{"formula": "ScF3", "sg": "P6/mmm", "xc": "r2SCAN", "formation energy [eV per atom]": -4.25, "lab value": "ScF3 (Pm-3m): formation enthalpy -1629.2 kJ/mol (298 K)"}
{"formula": "BaRu2B2", "sg": "I4/mmm", "xc": "r2SCAN", "ρλ product along the least favorable axis [×10⁻¹⁶ Ω m²]": 195}